{"formula": "rhombohedral BiInSe3", "sg": "R3m, #160", "case": "vacancy on the Se sublattice (V_Se), site 3a at 0 0 0.82, in the growth that favours it most", "xc": "r²SCAN+rVV10 with HSE06 band edges", "remark": "further charges may be stable", "defect formation energy of the +2 charge state for EF at the valence band edge [eV]": -0.14, "defect formation energy of the 0 charge state for EF at the valence band edge [eV]": 1.57}
{"formula": "hexagonal Ca5FePb3", "sg": "P6_3/mcm, #193", "xc": "DFT (r2SCAN)", "number of electrons in occupied 3d states per Fe atom": 6.6, "occupied Fe 3d band center relative to the Fermi level [eV]": -2.89, "number of electrons in occupied 6s states per Pb atom": 1.8, "occupied Pb 6s band center relative to the Fermi level [eV]": -8.37, "number of electrons in occupied 6p states per Pb atom": 4.0, "occupied Pb 6p band center relative to the Fermi level [eV]": -1.44}
{"formula": "La3CdO", "sg": "Pm-3m", "case": "spin-orbit: if heavy", "xc": "DFT (r2SCAN)", "electrical resistivity due to phonon scattering at room temperature in the direction of highest conductivity (r²SCAN plus any spin-orbit coupling correction) [uOhm cm]": 29.05, "r2SCAN electrical resistivity anisotropy ratio (max/min, including any SOC correction)": 1.00, "Ziman resistivity ρe-ph at T = 77 K (r²SCAN plus SOC correction, if any) [uOhm cm]": 5.95, "temperature coefficient of the phonon-limited resistivity at room temperature (r2SCAN, with any spin-orbit correction) [% per K]": 0.349, "Drude relaxation time at room temperature [fs]": 9.0, "unscreened plasma frequency ωp from the r²SCAN functional [eV]": 4.32}
{"formula": "cubic Ga3AlAs4", "sg": "P-43m, #215", "case": "on the lattice of Ga3AlP4", "xc": "DFT (r2SCAN)", "mean nearest-neighbour (NN) spacing [Å]": 2.362, "mean distance d_avg of the 4 nearest atoms from the As site [Å]": 2.363}
{"formula": "trigonal K2TeO3", "sg": "P-3, #147", "case": "Te antisite on the K site (Te_K), site 1b at 0 0 0.5, in the growth that favours it most", "xc": "r²SCAN with HSE06 band edges", "E_form (EF at midgap) [eV]": 2.11}
{"formula": "Rb2SrInSb2", "sg": "Ibam", "xc": "r²SCAN+rVV10", "calculated band-gap energy [eV]": 0.00}
{"formula": "CoAl(110)/LaAlO3(11−20)", "xc": "r²SCAN+rVV10", "remark": "this method failed a lab check: a work of adhesion's change between two substrates", "work of separation (WoS) [J m⁻²]": 1.41, "min(W_sep, 2γ_metal) [J m⁻²]": 1.41, "equilibrium wetting angle θeq [degrees]": 118}
{"formula": "CaMn2Si2N", "sg": "I4/mmm", "xc": "hybrid DFT (HSE06)", "remark": "not the ground state; doubtful", "lowest zone-centre optic mode frequency (negative when imaginary) [cm⁻¹]": 120.4}
{"formula": "orthorhombic K3(CO3)2", "sg": "Pnnm, #58", "xc": "DFT (r2SCAN)", "average atomic basin volume of potassium from Bader analysis [Å^3]": 20.4, "average atomic basin volume of carbon from Bader analysis [Å^3]": 3.2, "average atomic basin volume of oxygen from Bader analysis [Å^3]": 18.4}
{"formula": "monoclinic CuPt2S4", "sg": "P2/m, #10", "case": "at 300 K", "xc": "DFT (r2SCAN)", "lattice thermal conductivity (κl) along [100] [W m-1 K-1]": 11, "lattice thermal conductivity along the b axis [W m-1 K-1]": 11, "κL along c [W m-1 K-1]": 8.1}
{"formula": "YSc2Pd4In", "sg": "R-3m", "xc": "DFT (r2SCAN)", "DOS at EF [per eV per atom]": 0.52}
{"formula": "Y0.75La0.25VO4", "sg": "I4_1/amd, #141", "case": "random mixed crystal", "xc": "hybrid DFT (HSE06)", "calculated band-gap energy [eV]": 4.50}